[G₀W₀@r2SCAN, plus r2SCAN's shift by spin-orbit coupling] NaInTe₂ (space group I4/mcm, #140), using the r2SCAN-rVV10 relaxed structure: calculated Eg (direct) = 1.88 eV
[r2SCAN] CaPtIn (space group Pnma, #62): ε″ (interband, 3 eV) = 11, ε″ (interband, 5 eV) = 4.5
[r2SCAN] FeB-type hafnium monosilicide: mean αL (1000 K) = 8.4 ×10⁻⁶ K⁻¹, mean αL (1300 K) = 8.5 ×10⁻⁶ K⁻¹
[r2SCAN+rVV10] CsCrSe₃ (space group P1̄, #2): formation enthalpy = -0.86 eV per atom